TiTa5C6 [C2/m] by DFT (r2SCAN) -> width of the hyperbolic range of photon energy 0.00 eV, chroma C* 19, lightness L* 72, redness a* 9, yellowness b* 17, least plasma energy over polarisations 6.99 eV
Ba3Pd2Au3 [P-62m] by DFT (r2SCAN) -> width of the hyperbolic range of photon energy 0.00 eV, chroma C* 7, lightness L* 69, redness a* -1, yellowness b* 7, least plasma energy over polarisations 2.52 eV
TiSeCl [Pnma] by r²SCAN+D4 -> width of the hyperbolic range of photon energy 0.35 eV, chroma C* 8, lightness L* 53, redness a* 0.00, yellowness b* -8, share of sunlight that a flat surface absorbs 71 %
CuAu-type NiPt by DFT (r2SCAN) -> width of the hyperbolic range of photon energy 0.00 eV, chroma C* 3, lightness L* 86, redness a* 1, yellowness b* 3, least plasma energy over polarisations 6.91 eV
Mn6Fe7 [I4/mmm] by DFT (r2SCAN) -> width of the hyperbolic range of photon energy 0.00 eV, chroma C* 2, lightness L* 80, redness a* 2, yellowness b* -1, least plasma energy over polarisations 1.19 eV
Sb4AsSe7 [P-3m1] by DFT (r2SCAN) -> width of the hyperbolic range of photon energy 0.00 eV, chroma C* 3, lightness L* 85, redness a* -3, yellowness b* 1, least plasma energy over polarisations 1.47 eV
Lu6Zn23 [Fm-3m] by DFT (r2SCAN) -> width of the hyperbolic range of photon energy 0.00 eV, chroma C* 2, lightness L* 82.5, redness a* -1, yellowness b* 1, least plasma energy over polarisations 3.40 eV